1. SrPbBi<sub>4</sub>O<sub>8</sub> [Cm]: rev-vdW-DF2 (remark: doubtful) hole mass (harmonic mean over directions) 3.403 m_e
2. Al<sub>3</sub>W<sub>2</sub>Mo [P2/m]: PET-OMat-S (machine-learned potential) shear modulus (Hill average) 67.72 GPa, Young's modulus (Hill average) 178.4 GPa, Poisson's ratio (Hill average) 0.317, longitudinal speed of sound in a polycrystal 5.152 km/s, transverse speed of sound in a polycrystal 2.665 km/s, elastic Debye temperature 353.9 K
3. P6/mmm TaB2(10-11) on Pm-3m Sr3SnO(110): r2SCAN+rVV10 work of separation 1.18 J/m², shortest distance across 2.70 Å, contact potential 2.61 eV
4. hexagonal GaN, Zn<sub>Ga</sub>-B<sub>Ga</sub> complex: DFT-HSE06 (remark: shallow levels aren't counted) highest stable charge 0 e, lowest stable charge -1 e
5. Fe(110)/tetragonal GeO<sub>2</sub>(110), lattice match 2: r2SCAN+rVV10 (remark: this method failed a lab check: work of separation) work of separation 2.02 J/m²
6. NiCO<sub>3</sub> [R-3c], ε_[1-100] = -1%, uniaxial: DFT-PBEsol (remark: not the ground state) net moment 0.40 μB/atom
7. YScInN<sub>3</sub> [P4/nmm]: DFT-PBEsol mean electron mass 0.34 m_e
8. Sr<sub>5</sub>Fe<sub>3</sub>W<sub>2</sub>O<sub>15</sub> [I4/m]: r2SCAN+U volume 12.4 Å³/atom
9. Tl4I3F [Immm]: r2SCAN+rVV10 energy above hull 61 meV/atom, cohesive energy 2.79 eV/atom, density 6.69 g/cm³, formation energy with spin-orbit coupling -0.869 eV/atom
10. MgBeSe<sub>2</sub> [I-42d], Li<sub>Be</sub>: r2SCAN with HSE06 band edges (remark: further charges may be stable) transition level above valence band (0/-1) 0.81 eV, transition level below conduction band (0/-1) 2.84 eV
11. AgNa<sub>2</sub>AsS<sub>4</sub> [Pmn2<sub>1</sub>]: DFT-HSE06 calculated smallest direct gap 2.750 eV
12. BaZn<sub>2</sub>Si<sub>2</sub> [I4/mmm]: DFT-r2SCAN interband ε2 (0.5 eV) 14, interband ε2 (0.75 eV) 9.8, interband ε2 (1 eV) 9.4, interband ε2 (1.25 eV) 12, interband ε2 (1.5 eV) 17, interband ε2 (2 eV) 21
13. CsCaICl<sub>2</sub> [P4/mmm]: r2SCAN+rVV10 shifted to the HSE06 gap onset of direct absorption at 1 per μm 6.03 eV, calculated onset above band gap 0.18 eV, onset of direct absorption at 10 per μm 6.30 eV, direct absorption at 589 nm 0.00 per μm, efficiency of an ideal solar cell 0.5 μm thick by direct absorption 0.0 %
14. SrCaCoO<sub>4</sub> [P-1]: r2SCAN+U quadrupole coupling size (Ca) 2.90 MHz, highest NQR line (Ca) 0.601 MHz, field gradient Vzz (Co) 4.57 ×10²¹ V/m², field gradient's asymmetry (Co) 0.47, quadrupole coupling size (Co) 46.4 MHz, highest NQR line (Co) 9.73 MHz
15. VSi<sub>2</sub>C<sub>3</sub> [P3m1]: DFT-PBEsol elastic constant C13 94.21 GPa, elastic constant C33 417.6 GPa, elastic constant C44 75.25 GPa, largest spin moment on one atom 0.183 μB, Poisson's ratio (Hill average) 0.269, longitudinal speed of sound in a polycrystal 9.911 km/s
16. YZrIr [P-62m]: DFT-r2SCAN mean Bader charge (Y) 1.61 e, mean Bader charge (Zr) 1.24 e, mean Bader charge (Ir) -2.85 e
17. CdCoFe<sub>4</sub>O<sub>8</sub> [F-43m], temperature: 300, grain: 50: Boltzmann equation in PET-OMat, on a structure that the potential relaxed and DFT didn't mean lattice thermal conductivity at 300 K by the Boltzmann equation in a learned potential 8.71 W/(m K), lattice thermal conductivity in its best direction at 300 K by the Boltzmann equation in a learned potential 8.71 W/(m K), lattice thermal conductivity in its worst direction at 300 K by the Boltzmann equation in a learned potential 8.71 W/(m K), ratio of the best direction's lattice thermal conductivity to the worst's at 300 K by the Boltzmann equation in a learned potential 1.00, mean lattice thermal conductivity with one isotope of each element at 300 K by the Boltzmann equation in a learned potential 8.77 W/(m K), mean width of the phonons, as a share of their frequency, at 300 K by the Boltzmann equation in a learned potential 1.97 %
18. RuAsP [Pmn2<sub>1</sub>], for T = 600 K: DFT-r2SCAN median free path (heat carriers) 37 nm, median speed (heat carriers) 3.5 km/s, median lifetime (heat carriers) 9.7 ps
19. Sc<sub>2</sub>TiCu<sub>3</sub> [Cmmm]: PBEsol+DMFT largest lasting moment of a d shell in the paramagnet 0.620 μB, largest instantaneous moment of a d shell 1.752 μB, mass enhancement of the quasiparticles 1.294
20. Ba<sub>2</sub>MgF<sub>6</sub> [I4/mmm]: DFT-r2SCAN energy of formation -4.07 eV/atom
21. CsMnP<sub>2</sub>S<sub>7</sub> [C2]: r2SCAN+rVV10 electrons per atom (filled shells, Cs 5p) 6.0, band centre from the Fermi level (filled shells, Cs 5p) -8.12 eV, electrons per atom (filled shells, Mn 3d) 5.3, band centre from the Fermi level (filled shells, Mn 3d) -3.40 eV, electrons per atom (filled shells, P 3p) 2.8, electrons per atom (filled shells, S 3p) 4.6
22. ScTi6TaN8 [Fm-3m]: revTPSS density 6.60 g/cm³, states at Fermi level 0.41 per eV per atom
23. Cu3AsS4 [I-42m]: DFT-r2SCAN energy of formation -0.28 eV/atom; vs measured: Cu3AsS4 (enargite, Pmn21): formation enthalpy -179 kJ/mol (298.15 K)
24. melt-quenched amorphous 90.7HfO<sub>2</sub>·6.6La<sub>2</sub>O<sub>3</sub>·2.7Al<sub>2</sub>O<sub>3</sub>: r2SCAN+rVV10 (remark: a learned potential made the glass) density 8.805 g/cm³, Young's modulus 139.643 GPa, mean coordination of the cations 6.466, mean bond length 2.156 Å, formation energy -3.726 eV/atom